DFT results

Formula  Space group  Method  Remark  Result
WB2S4  P-3m1  r2SCAN+rVV10  -  volume of the conventional unit cell 219.0 Å³; number of formula units Z 2
Ta2W3Re2Al2  I4/mmm  r2SCAN+rVV10  -  volume of the conventional unit cell 279.5 Å³; number of atoms in the cell 18
Ba2TiNbS6  P-3m1  CHGNet 0.3.0 (machine-learned potential)  -  volume of the conventional unit cell (10 atoms) 237.5 Å³; volume per atom 23.75 Å³
orthorhombic Fe<sub>2</sub>CoNiPt<sub>2</sub>  Amm2  DFT-PBEsol  -  volume of the conventional unit cell 149.6 Å³; number of atoms in the cell 12
tetragonal CuMgPdF<sub>6</sub>  P4<sub>2</sub>nm  r2SCAN+U  -  volume of the conventional unit cell (18 atoms) 216.0 Å³
rhombohedral Sc<sub>3</sub>AlO<sub>6</sub>  R3  DFT-PBE  -  volume of the conventional unit cell (hexagonal axes) 331.0 Å³; number of formula units Z 3
MoTi₂CN₂  P3m1, no. 156  PET-MAD-S 1.6 (machine-learned potential)  -  volume of the conventional unit cell 59.49 Å³; number of atoms in the cell 6
tetragonal ordered Rb<sub>0.5</sub>K<sub>0.5</sub>MnP  P4mm  DFT-r2SCAN  -  volume of the conventional unit cell (6 atoms) 143.6 Å³; volume per atom 23.94 Å³
6R-CaSi<sub>2</sub>  -  DFT (LDA)  -  volume of the conventional unit cell (hexagonal axes, 18 atoms) 373.2 Å³
cubic LiPtInGa  F-43m  DFT-PBE  -  volume of the conventional unit cell 267.6 Å³; number of formula units Z 4
orthorhombic GeSe  Pmma  DFT (LDA)  -  volume of the conventional unit cell (Z = 2) 109.5 Å³
MgCo2O3  Imm2  rigid-ion Morse (force field)  not the ground state  volume of the conventional unit cell 144.6 Å³; number of formula units Z 2
orthorhombic TaNi<sub>2</sub>B<sub>4</sub>  Immm  DFT-HSE06  -  volume of the conventional unit cell (Z = 2) 119.4 Å³
monoclinic ordered Sc<sub>0.5</sub>Ga<sub>0.5</sub>N  C2/m  SevenNet-l3i5 (machine-learned potential)  -  volume of the conventional unit cell 258.5 Å³; number of atoms in the cell 24
IrPt  Cmmm  SevenNet-l3i5 (machine-learned potential)  -  volume of the conventional unit cell 61.62 Å³; number of formula units Z 2
barringerite (Fe<sub>2</sub>P)  -  PBE0  -  volume of the conventional unit cell 113.7 Å³; number of formula units Z 3
tetragonal NaInSe<sub>2</sub>  I-42d  r2SCAN+rVV10  -  volume of the conventional unit cell 470.6 Å³; number of formula units Z 4; volume per atom 29.41 Å³
orthorhombic Ta<sub>2</sub>WGe<sub>6</sub>  C222  RPBE  -  volume of the conventional unit cell 299.3 Å³; number of atoms in the cell 18
monoclinic FeRhSe<sub>4</sub>  P2<sub>1</sub>/c  DFT-r2SCAN  -  volume of the conventional unit cell (12 atoms) 220.8 Å³; volume per atom 18.40 Å³
Ag5Sn2  P4/mmm  MACE-MPA-0 (machine-learned potential)  -  volume of the conventional unit cell (7 atoms) 148.6 Å³
hexagonal LaPt<sub>2</sub>Al<sub>3</sub>  P6/mmm  DFT-r2SCAN  -  volume of the conventional unit cell 111.5 Å³; number of formula units Z 1; volume per atom 18.58 Å³
tetragonal VPd  P4/mmm  r2SCAN+SOC  -  volume of the conventional unit cell (Z = 1) 27.73 Å³
tetragonal Rb<sub>2</sub>TaSI<sub>5</sub>  I4mm  DFT-r2SCAN  -  volume of the conventional unit cell (Z = 2) 736.2 Å³
cubic Pt<sub>2</sub>Si  Fm-3m  SCAN+rVV10  -  volume of the conventional unit cell (12 atoms) 178.0 Å³